rhombohedral FeSb3(PO4)6 (No. 146) by r2SCAN+U => electrons per atom (filled shells, P 3p) 1.1, band centre from the valence band top (filled shells, P 3p) -5.38 eV, electrons per atom (filled shells, O 2p) 5.1, band centre from the valence band top (filled shells, O 2p) -3.03 eV